Simulation summary

Within r2SCAN+rVV10, NiBa₂Sb₂ (C2/m) is found to have a number of electrons in occupied 5p states per Sb atom of 4.4 and a mean energy of the filled antimony 5p states measured from the Fermi level of -2.03 eV.